First-principles data

Crystal, Symmetry, System, Functional, Result
NbO2, C2/m, "(20-1) surface, ending in O over Nb and O", r²SCAN, outer atoms move out from slab middle (O) -0.27 Å
NaSrVS4, "P21/m, monoclinic", -, r²SCAN, volume 24.1 Å³ per atom